1. hexagonal La2IrPdP2 [P-6m2]: DFT-r2SCAN palladium 4d occupation number per atom 9.2, normalized first moment of the occupied Pd 4d projected density of states about EF -3.49 eV, phosphorus 3p occupation number per atom 3.8, normalized first moment of the occupied P 3p projected density of states about EF -3.44 eV
2. tetragonal Sc5Sb4S [I4/mmm]: DFT-r2SCAN scandium 3d occupation number per atom 1.8, normalized first moment of the occupied Sc 3d projected density of states about EF -2.62 eV, antimony 5s occupation number per atom 1.6, normalized first moment of the occupied Sb 5s projected density of states about EF -9.67 eV, antimony 5p occupation number per atom 4.0, normalized first moment of the occupied Sb 5p projected density of states about EF -2.79 eV
3. orthorhombic RbCeAgSe3 [Cmcm]: r2SCAN+rVV10 rubidium 4p occupation number per atom 6.0, occupied Rb 4p band center relative to the valence band maximum -10.37 eV, silver 4d occupation number per atom 9.8, occupied Ag 4d band center relative to the valence band maximum -3.64 eV, cerium 5d occupation number per atom 2.2, cerium 4f occupation number per atom 1.1
4. rhombohedral Sb3As2 [R-3m]: r2SCAN+rVV10 antimony 5s occupation number per atom 1.8, normalized first moment of the occupied Sb 5s projected density of states about EF -9.18 eV, antimony 5p occupation number per atom 3.0, normalized first moment of the occupied Sb 5p projected density of states about EF -3.53 eV, arsenic 4s occupation number per atom 1.8, normalized first moment of the occupied As 4s projected density of states about EF -10.87 eV